r²SCAN run on CaAs2O6 [P-31m], calculated at 600 K finished: phononic part of the thermal conductivity for heat flow along the crystallographic a axis = 10 W/m-K, κph ∥ b = 10 W/m-K, κL,c = 3.7 W/m-K
r²SCAN+U run on NiV2O6 [C2/m], calculated at 300 K finished: lattice contribution to the thermal conductivity = 5.2 W/m-K, lattice thermal conductivity κ_pure of isotopically pure material = 5.2 W/m-K, lattice thermal conductivity of a polycrystal with 100 nm grains = 4.2 W/m-K, thermal diffusivity α (lattice only) = 1.9 mm²/s, CV/V = 2.72 MJ/(m³ K), heat-capacity-weighted anharmonic phonon linewidth as a percentage of frequency = 3.4